Calculated properties

Na2MnO3 (space group C2/m, #12) | Boltzmann equation in r2SCAN+U (remark: without scattering by spins) | ratio of κph along the most conductive direction to that along the least conductive (300 K, Boltzmann equation, r²SCAN+U) 1.87 | lowest directional κL at 300 K (r2SCAN+U, phonon BTE) 6.82 W/(m·K) | average lattice thermal conductivity at 300 K (r2SCAN+U) 9.79 W/(m·K)
wolframite-type manganese molybdate | Boltzmann equation in r2SCAN+U (remark: without scattering by spins) | ratio of κph along the most conductive direction to that along the least conductive (300 K, Boltzmann equation, r²SCAN+U) 2.62 | lowest directional κL at 300 K (r2SCAN+U, phonon BTE) 2.72 W/(m·K) | average lattice thermal conductivity at 300 K (r2SCAN+U) 4.76 W/(m·K)
double perovskite Sr2CoTeO6 | Boltzmann equation in r2SCAN+U (remark: without scattering by spins) | ratio of κph along the most conductive direction to that along the least conductive (300 K, Boltzmann equation, r²SCAN+U) 1.15 | lowest directional κL at 300 K (r2SCAN+U, phonon BTE) 2.45 W/(m·K) | average lattice thermal conductivity at 300 K (r2SCAN+U) 2.60 W/(m·K)